MnFeCo2 (P4/mmm) was studied in DFT-r2SCAN, where its net spin moment equals 2.27 Bohr magnetons per atom.
InZnPd₄Sc₂ (R3̄m) was studied in DFT-r2SCAN, where its calculated band gap equals 0.00 eV.